Simulation summary

When orthorhombic Y-Zr-Zn compound YZrZn [Cmcm] is calculated with r²SCAN, the energy above hull is 47 meV/atom, the cohesive energy is 3.97 eV/atom, the states at Fermi level is 0.81 per eV per atom, the unenhanced Sommerfeld coefficient is 5.70 mJ/(mol K²) and the density is 5.99 g/cm³.
When GdCuPb [P63mc] is calculated with r²SCAN, the energy above hull is 19 meV/atom, the cohesive energy is 4.05 eV/atom, the states at Fermi level is 0.11 per eV per atom, the unenhanced Sommerfeld coefficient is 0.81 mJ/(mol K²), the density is 10.38 g/cm³ and the formation energy with spin-orbit coupling is -0.489 eV/atom.
When rhombohedral potassium uranium neptunium sulfide (K4UNp3S8) [R-3m] is calculated with r2SCAN+rVV10, the energy above hull is 0.0 meV/atom, the cohesive energy is 4.97 eV/atom, the states at Fermi level is 0.05 per eV per atom, the unenhanced Sommerfeld coefficient is 1.9 mJ/(mol K²), the density is 5.24 g/cm³ and the formation energy with spin-orbit coupling is -1.835 eV/atom.
We ran r²SCAN on NiPt2Au [R-3m] and found that its energy above hull is 27 meV/atom, its cohesive energy is 4.93 eV/atom, its states at Fermi level is 0.53 per eV per atom, its unenhanced Sommerfeld coefficient is 5.00 mJ/(mol K²), its density is 17.89 g/cm³ and its formation energy with spin-orbit coupling is -0.056 eV/atom.